Q: What does GGA-PBEsol give for Ni3Au4 (I4/mmm) (ferromagnetic order)?
A: The cell parameter a is 2.846 Å, the c-axis length is 24.46 Å, the mass density is 16.15 g cm⁻³ and the avg. NN distance rNN is 2.557 Å.

Q: What does r²SCAN+rVV10 give for MnC18N5H16O4 (P-1) (+3% strain applied along the [001] axis)?
A: The cell parameter a is 6.156 Å, the lattice parameter b is 6.494 Å, the c-axis length is 12.10 Å, the mass density is 1.664 g cm⁻³, the avg. NN distance rNN is 1.176 Å and the minimum distance from O to its nearest neighbors is 1.310 Å.

Q: What does r²SCAN give for a substitutional Ta impurity at the Nb site (Ta_Nb) in Ba4Nb2O9 (P63/m) (substitution level 1/4)?
A: The cell parameter a is 6.091 Å, the c-axis length is 16.55 Å, the mean dopant-site bond length (CN = 3) is 1.896 Å and the relative change in mean atomic volume is 0.032 %.

Task: estimate the r²SCAN result for Hf2Ta3VC6 (C2/m).
Answer: cell parameter a 10.51 Å, lattice parameter b 3.165 Å, c-axis length 8.977 Å, mass density 12.60 g cm⁻³, avg. NN distance rNN 2.199 Å and β (conventional cell) 115.5 °